DFT results

| Compound | Theory | Remark | Film k-value (static, out-of-plane) |
|---|---|---|---|
| AlN (11-20)/MoN (11-20) stack | r2SCAN+rVV10 | this method missed its lab check | 7.85 |